{"formula": "RhClIBr", "sg": "C2", "xc": "HSE06+D3", "mean distance from I to its 2 nearest neighbours [Å]": 2.618, "mean distance from Br to its 2 nearest neighbours [Å]": 2.483}